Simulation summary

r2SCAN+U run on Mn3O2F6 [P-1, #2] finished: magnetisation = 1.03 T, spin polarisation at Fermi level = 100 %
r²SCAN run on WNi6Rh [I4/mmm, #139] finished: magnetisation = 0.29 T, spin polarisation at Fermi level = -43 %
r2SCAN+rVV10 run on Cs2PuBr4 [I4/mmm, #139] finished: magnetisation = 0.23 T, spin polarisation at Fermi level = 100 %
r²SCAN run on Ba4SrAu2 [Ima2, #46] finished: magnetisation = 0.016 T, spin polarisation at Fermi level = 8 %
r2SCAN+rVV10 run on K4Pu3HfTe8 [R-3m, #166] finished: magnetisation = 0.33 T, spin polarisation at Fermi level = 100 %
r²SCAN run on CoNi6Sn [P-6m2, #187] finished: magnetisation = 0.63 T, spin polarisation at Fermi level = -67 %
r²SCAN run on Ca5Ag2Sb [I4/mcm, #140] finished: magnetisation = 0.023 T, spin polarisation at Fermi level = 24 %
r²SCAN run on Fe6CoRh [P4/mmm, #123] finished: magnetisation = 2.34 T, spin polarisation at Fermi level = -29 %
r²SCAN run on La8Ni2Rh [C2/m, #12] finished: magnetisation = 0.040 T, spin polarisation at Fermi level = 9 %
r²SCAN run on CuHgGeF6 [C2, #5] finished: magnetisation = 0.042 T, spin polarisation at Fermi level = -97 %
r²SCAN run on Ti2NiAl3 [P63/mmc, #194] finished: magnetisation = 0.33 T, spin polarisation at Fermi level = -31 %
r2SCAN+rVV10 run on LiIn2PuBr6 [R-3, #148] finished: magnetisation = 0.18 T
r²SCAN run on Ti2Ni3Pt4 [C2/m, #12] finished: magnetisation = 0.12 T, spin polarisation at Fermi level = -7 %
r²SCAN run on La5Cu2In [I4/mcm, #140] finished: magnetisation = 0.037 T, spin polarisation at Fermi level = 0.0 %
r2SCAN+rVV10 run on C18H26CuN4O4S2 [P-1, #2] finished: magnetisation = 0.024 T
r²SCAN run on CaMg14Co [Pm] finished: magnetisation = 0.051 T, spin polarisation at Fermi level = -1 %